r2SCAN meta-GGA run on HfVAs (#62) finished: states at the Fermi level = 0.37 per eV per atom
PET-OMAD-S (machine-learned potential) run on ScAlN2 (#59) finished: mean lattice thermal conductivity at 300 K = 13.91 W/(m K), mean lattice thermal conductivity at 300 K with a single isotope of each element = 13.91 W/(m K)
r2SCAN + spin-orbit coupling run on Ta2Pt3S8 (Pbam) finished: valence spin splitting = 0.00 meV, valence spin splitting coefficient α = 0.00 eV Å, conduction spin splitting = 0.00 meV, conduction spin splitting coefficient α = 0.00 eV Å
DFT (PBEsol) run on K2RbNbO4 (#82) finished: mean electron mass = 0.61 m_e
TM run on NbRuAl (Cmcm), on the lattice of ZrRuAl finished: theoretical band gap = 0.0 eV
r2SCAN meta-GGA run on LaCe2AcN4 (#10) finished: states at the Fermi level per eV per atom of its element (La 5d) = 0.43, states at the Fermi level per eV per atom of its element (La 4f) = 0.041, states at the Fermi level per eV per atom of its element (Ce 5d) = 0.19, states at the Fermi level per eV per atom of its element (Ce 4f) = 1.63, states at the Fermi level per eV per atom of its element (Ac 6d) = 0.39, states at the Fermi level per eV per atom of its element (Ac 5f) = 0.043
r2SCAN meta-GGA run on Am(OH)3 (P63/m) finished: sizes of spin moments (with spin-orbit coupling, Am) = 5.38 μB
r2SCAN meta-GGA run on monoclinic zirconia (#14), substitutional Hf impurity at the Zr site complexed with a substitutional Ge impurity at the Zr site finished: transition level above valence band (+1/0) = 0.05 eV, transition level above valence band (0/-2) = 3.03 eV
r2SCAN meta-GGA run on La4TiO4Se4 (#12) finished: elastic constant (C46) = 2.4 GPa
r2SCAN meta-GGA run on Zr2TiPd4Sb4 (#121) finished: electron Frohlich coupling = 0.132, electron polaron binding = 3.6 meV, electron polaron mass = 0.58 m_e, hole Frohlich coupling = 0.159, hole polaron binding = 4.3 meV, hole polaron mass = 0.64 m_e
MACE-MPA-0 (machine-learned potential) run on Hf5RhCo4 (#123) finished: energy of formation = -0.5 eV/atom
r2SCAN+rVV10 with HSE06 band edges run on Au(111) (Fm-3m)/CaSnF6(11-20) (R-3) stack, coincidence cell 2 (remark: this method failed a lab check: a barrier's change between two metals on one substrate) finished: electron barrier = 1.90 eV, hole barrier = 6.07 eV